| Crystal | Space group | System | Method | Remark | Result |
|---|---|---|---|---|---|
| Ba2InNbO6 | Fm-3m | electrons | r²SCAN with spin–orbit coupling | - | Seebeck coefficient (1e+18 cm⁻³ doping, 300 K) -732 μV K⁻¹; Seebeck coefficient (1e+19 cm⁻³ doping, 300 K) -534 μV K⁻¹; Seebeck coefficient (1e+20 cm⁻³ doping, 300 K) -338 μV K⁻¹; Seebeck coefficient (1e+21 cm⁻³ doping, 300 K) -156 μV K⁻¹ |
| C7H9N2NaO6 | P-1 | electrons | r²SCAN with spin–orbit coupling | The undoped crystal's own electrons and holes change the coefficient by 10 μV/K or more up to 10¹⁹ per cm³ at 900 K, and the second set's often at heavier doping and lower temperature too. Those values hang on the gap, and on giving electrons and holes the same relaxation time. r2SCAN usually makes a gap too narrow. HSE06 gives these bands a gap of 2.17 eV; The electrons are so heavy that they may hop rather than move in bands, which the calculation assumes | Seebeck coefficient (1e+18 cm⁻³ doping, 300 K) -757 μV K⁻¹; Seebeck coefficient (1e+19 cm⁻³ doping, 300 K) -558 μV K⁻¹; Seebeck coefficient (1e+20 cm⁻³ doping, 300 K) -359 μV K⁻¹; Seebeck coefficient (1e+21 cm⁻³ doping, 300 K) -145 μV K⁻¹ |
| InSbSe | Pm | electron carriers | r²SCAN with spin–orbit coupling | - | Seebeck coefficient (1e+18 cm⁻³ doping, 300 K) -378 μV K⁻¹; Seebeck coefficient (1e+19 cm⁻³ doping, 300 K) -186 μV K⁻¹; Seebeck coefficient (1e+20 cm⁻³ doping, 300 K) -70 μV K⁻¹; Seebeck coefficient (1e+21 cm⁻³ doping, 300 K) -42 μV K⁻¹ |
| Co₃InSnS₂ | R3̄m | electron carriers | r²SCAN with spin–orbit coupling | The undoped crystal's own electrons and holes change the coefficient by 10 μV/K or more up to 10¹⁹ per cm³ at 300 K, up to 10²⁰ at 600 K and up to 10²¹ at 900 K, and the second set's often at heavier doping and lower temperature too. Those values, of which some even have their sign reversed, hang on the gap, and on giving electrons and holes the same relaxation time. r2SCAN usually makes a gap too narrow. HSE06 gives these bands a gap of 0.62 eV | Seebeck coefficient (1e+18 cm⁻³ doping, 300 K) 17 μV K⁻¹; Seebeck coefficient (1e+19 cm⁻³ doping, 300 K) -473 μV K⁻¹; Seebeck coefficient (1e+20 cm⁻³ doping, 300 K) -368 μV K⁻¹; Seebeck coefficient (1e+21 cm⁻³ doping, 300 K) -180 μV K⁻¹ |
| BiZnO₂F | P4mm | p-type transport | r²SCAN with spin–orbit coupling | - | Seebeck coefficient (1e+18 cm⁻³ doping, 300 K) 613 μV K⁻¹; Seebeck coefficient (1e+19 cm⁻³ doping, 300 K) 415 μV K⁻¹; Seebeck coefficient (1e+20 cm⁻³ doping, 300 K) 217 μV K⁻¹; Seebeck coefficient (1e+21 cm⁻³ doping, 300 K) 48 μV K⁻¹ |
| Ag2InGaTe4 | I-42m | holes | r²SCAN with spin–orbit coupling | The undoped crystal's own electrons and holes change the coefficient by 10 μV/K or more up to 10¹⁸ per cm³ at 300 K, up to 10¹⁹ at 600 K and up to 10²⁰ at 900 K, and the second set's often at heavier doping and lower temperature too. Those values, of which some even have their sign reversed, hang on the gap, and on giving electrons and holes the same relaxation time. r2SCAN usually makes a gap too narrow. HSE06 gives these bands a gap of 0.43 eV | Seebeck coefficient (1e+18 cm⁻³ doping, 300 K) 126 μV K⁻¹; Seebeck coefficient (1e+19 cm⁻³ doping, 300 K) 192 μV K⁻¹; Seebeck coefficient (1e+20 cm⁻³ doping, 300 K) 102 μV K⁻¹; Seebeck coefficient (1e+21 cm⁻³ doping, 300 K) 37 μV K⁻¹ |
| calcium pyrotantalate (Ca₂Ta₂O₇) | Cmc2₁ | electron carriers | HSE06 with spin–orbit coupling | - | Seebeck coefficient (1e+18 cm⁻³ doping, 300 K) -484 μV K⁻¹; Seebeck coefficient (1e+19 cm⁻³ doping, 300 K) -289 μV K⁻¹; Seebeck coefficient (1e+20 cm⁻³ doping, 300 K) -116 μV K⁻¹; Seebeck coefficient (1e+21 cm⁻³ doping, 300 K) -18 μV K⁻¹ |
| Mg₂AsN₃ | Cmc2₁ | electron carriers | HSE06 with spin–orbit coupling | - | Seebeck coefficient (1e+18 cm⁻³ doping, 300 K) -334 μV K⁻¹; Seebeck coefficient (1e+19 cm⁻³ doping, 300 K) -153 μV K⁻¹; Seebeck coefficient (1e+20 cm⁻³ doping, 300 K) -41 μV K⁻¹ |
| InSiS3 | P-31m | holes | r²SCAN with spin–orbit coupling | - | Seebeck coefficient (1e+18 cm⁻³ doping, 300 K) 632 μV K⁻¹; Seebeck coefficient (1e+19 cm⁻³ doping, 300 K) 434 μV K⁻¹; Seebeck coefficient (1e+20 cm⁻³ doping, 300 K) 238 μV K⁻¹; Seebeck coefficient (1e+21 cm⁻³ doping, 300 K) 71 μV K⁻¹ |
| terbium(III) formate (Tb(HCO₂)₃) | R3m | electron carriers | DFT-HSE06 | - | Seebeck coefficient (1e+18 cm⁻³ doping, 300 K) -579 μV K⁻¹; Seebeck coefficient (1e+19 cm⁻³ doping, 300 K) -381 μV K⁻¹; Seebeck coefficient (1e+20 cm⁻³ doping, 300 K) -193 μV K⁻¹; Seebeck coefficient (1e+21 cm⁻³ doping, 300 K) -59 μV K⁻¹ |
| terbium monoarsenide (TbAs) | Fm3̄m | electron carriers | r²SCAN with spin–orbit coupling | The undoped crystal's own electrons and holes change the coefficient by 10 μV/K or more up to 10²⁰ per cm³ at 300 K, up to 10²¹ at 600 K and up to 10²¹ at 900 K, and the second set's often at heavier doping and lower temperature too. Those values hang on the overlap, and on giving electrons and holes the same relaxation time. r2SCAN can close a real gap. In the DFT code and without spin-orbit coupling, HSE06 gives these bands no gap | Seebeck coefficient (1e+18 cm⁻³ doping, 300 K) -7 μV K⁻¹; Seebeck coefficient (1e+19 cm⁻³ doping, 300 K) -7 μV K⁻¹; Seebeck coefficient (1e+20 cm⁻³ doping, 300 K) -9 μV K⁻¹; Seebeck coefficient (1e+21 cm⁻³ doping, 300 K) -12 μV K⁻¹ |
| CuSi₂P₃ | Cc | p-type transport | HSE06 with spin–orbit coupling | - | Seebeck coefficient (1e+18 cm⁻³ doping, 300 K) 547 μV K⁻¹; Seebeck coefficient (1e+19 cm⁻³ doping, 300 K) 350 μV K⁻¹; Seebeck coefficient (1e+20 cm⁻³ doping, 300 K) 164 μV K⁻¹; Seebeck coefficient (1e+21 cm⁻³ doping, 300 K) 27 μV K⁻¹ |